Calculated properties

PET-MAD-S 1.6 (machine-learned potential) predicts that trigonal Cd3 Hf1 Rh8 [P3m1, trigonal] has a unit cell volume of 194.4 Å³, a number of atoms in the cell of 12 and a volume per atom of 16.20 Å³. GGA-PBEsol gives orthorhombic Ca1 Ir1 La1 Ni1 [Amm2, orthorhombic] a volume of the unit cell (8 atoms) of 176.6 Å³. r²SCAN gives YSc4N5 [C2/m] a cell volume (Z = 2) of 242.5 Å³. PBE+U predicts that orthorhombic K1 Mn1 O4 Y1 [Pbcm, orthorhombic] has a cell volume of 372.1 Å³ and a number of atoms in the cell of 28. r2SCAN+rVV10 predicts that tetragonal thorium ditelluride [P4212, tetragonal] has a cell volume V (30 atoms) of 1003 Å³. HSE06 predicts that orthorhombic F3 K1 Li2 [Immm, orthorhombic] has a volume of the conventional unit cell of 139.6 Å³, a number of formula units Z of 2 and a volume per atom of 11.64 Å³. SCAN gives orthorhombic Mg2 S1 Se1 [Pnma, orthorhombic] a unit-cell volume of 389.0 Å³ and a number of formula units Z of 4. PET-OMat-S (machine-learned potential) gives cubic Os3 Ta1 [Pm-3m, cubic] a cell volume of 60.94 Å³ and a number of formula units Z of 1.